Computed values

roquesite (copper indium disulfide) was studied in vdW-DF-cx, where its unit cell volume equals 342.6 Å³ and its number of atoms in the cell equals 16. Ta4NbW in P4/mmm, #123 was studied in r2SCAN, where its unit cell volume (6 atoms) equals 105.7 Å³ and its volume per atom equals 17.62 Å³. Within r2SCAN+D3(BJ), ZrTi2SnTe8 in P2, #3 is found to have a unit cell volume (Z = 1) of 358.0 Å³. Within r2SCANh, BaGa2Si2O8 in C2/c, #15 is found to have a unit cell volume (Z = 8) of 1529 Å³. Within PBEsol, BaAlGaSn2 in I-4m2 is found to have a unit cell volume (Z = 2) of 271.4 Å³. KScSn2O6 in Pmm2, #25 was studied in PBE, where its unit cell volume equals 140.6 Å³ and its number of atoms in the cell equals 10. Within r2SCAN, LaMg2Al10 in Fmmm, #69 is found to have a unit cell volume (Z = 4) of 973.4 Å³. Within PBEsol, Co3Ni3C in P-3m1, #164 is found to have a unit cell volume (14 atoms) of 138.2 Å³ and a volume per atom of 9.870 Å³. Ti3HfC3N in Amm2, #38 was studied in r2SCAN+D3(BJ)-ATM+SOC, where its unit cell volume (16 atoms) equals 168.0 Å³. PdP3 (palladium triphosphide) in Im-3, #204 was studied in r2SCAN, where its unit cell volume equals 547.5 Å³, its number of atoms in the cell equals 32 and its volume per atom equals 17.11 Å³. Cs2CaTeS in Ima2, #46 was studied in r2SCAN, where its unit cell volume (Z = 4) equals 887.3 Å³. Within r2SCAN+U, Y7Cu15ZnTaO32 in P1, #1 is found to have a unit cell volume of 602.0 Å³ and a number of atoms in the cell of 56. beta-Fe2PO5 was studied in PBEsol (remark: not the ground state), where its unit cell volume equals 358.6 Å³ and its number of formula units Z equals 4. rock-salt uranium monoantimonide was studied in r2SCAN, where its unit cell volume (Z = 4) equals 256.7 Å³. Nb2CN in R-3m, #166 was studied in AM05, where its unit cell volume (hexagonal axes, Z = 3) equals 130.2 Å³. Within r2SCAN, CaLaGa4 in Immm is found to have a unit cell volume (12 atoms) of 282.5 Å³. KCuTe2 in Cccm, #66 was studied in r2SCAN, where its unit cell volume (Z = 4) equals 469.1 Å³ and its volume per atom equals 29.32 Å³. Within r2SCAN, Sb2O5 (diantimony pentoxide) in C2/c, #15 is found to have a unit cell volume (Z = 4) of 322.8 Å³ and a volume per atom of 11.53 Å³. BaSrMgGa2Sb4 in Cm was studied in SevenNet-l3i5 (machine-learned potential) (remark: doubtful: it relaxed to a cell whose proportions differ from the given one's by over 8%), where its unit cell volume equals 536.8 Å³, its number of formula units Z equals 2 and its volume per atom equals 29.82 Å³. Li3B2C6 in Fmm2, #42 was studied in PBEsol, where its unit cell volume (Z = 4) equals 336.6 Å³ and its volume per atom equals 7.650 Å³. Within PBE, rock-salt silver monoiodide is found to have a unit cell volume (Z = 4) of 233.3 Å³ and a volume per atom of 29.16 Å³. Within MACE-MPA-0 (machine-learned potential), NbRuCu in I4mm, #107 is found to have a unit cell volume (6 atoms) of 89.28 Å³ and a volume per atom of 14.88 Å³. Within HSE06, Mg3Hg3S4Se2 in P3m1, #156 is found to have a unit cell volume of 306.0 Å³ and a number of formula units Z of 1. Within r2SCAN, Sr2TiIrO6 in C2/m, #12 is found to have a unit cell volume of 241.0 Å³, a number of formula units Z of 2 and a volume per atom of 12.05 Å³. Within r2SCAN, Y2MgGa3 in Fmmm, #69 is found to have a unit cell volume of 1018 Å³ and a number of atoms in the cell of 48. Within MACE-MPA-0+D3(BJ) (machine-learned potential), Au2SiTe3 in Cmc21, #36 is found to have a unit cell volume (Z = 4) of 679.7 Å³. Within LDA, TaCo2 in Fd-3m, #227 is found to have a unit cell volume (24 atoms) of 285.9 Å³. SiGe8C in R3m, #160 was studied in PBEsol, where its unit cell volume (hexagonal axes, 30 atoms) equals 610.3 Å³. Within r2SCAN, In2GaAlP4 in Cm, #8 is found to have a unit cell volume of 366.6 Å³ and a number of atoms in the cell of 16. Within r2SCAN, Mg5Au3 in I4/mcm, #140 is found to have a unit cell volume of 617.9 Å³ and a number of atoms in the cell of 32. Within r2SCAN, ZrNiPt7 in Fmm2 is found to have a unit cell volume (36 atoms) of 552.3 Å³. Within optB88-vdW, 1T-hafnium(IV) selenide in P-3m1, #164 is found to have a unit cell volume of 76.79 Å³ and a number of formula units Z of 1.